DFT results

Task: estimate the r²SCAN result for monoclinic HfZr4Ru (C2/m).
Answer: reflectance at 450 nm 56 %, reflectance at 550 nm 55 %, reflectance at 633 nm 58 % and reflectance at 650 nm 58 %

Q: What does r2SCAN+rVV10 give for monoclinic CaLaY2Bi4 (P2/m)?
A: The reflectance at 450 nm is 32 %, the reflectance at 550 nm is 34 %, the reflectance at 633 nm is 33 % and the reflectance at 650 nm is 33 %.

Task: estimate the r²SCAN result for tetragonal LaAg2Zn4 (I4/mmm).
Answer: reflectance at 450 nm 68 %, reflectance at 550 nm 66 %, reflectance at 633 nm 62 % and reflectance at 650 nm 63 %

Q: What does r²SCAN give for tetragonal ZrTaNb2 (P4/mmm)?
A: The reflectance at 450 nm is 49 %, the reflectance at 550 nm is 49 %, the reflectance at 633 nm is 63 % and the reflectance at 650 nm is 66 %.

Q: What does r²SCAN give for monoclinic TiPd6Al2 (C2/m)?
A: The reflectance at 450 nm is 54 %, the reflectance at 550 nm is 63 %, the reflectance at 633 nm is 62 % and the reflectance at 650 nm is 62 %.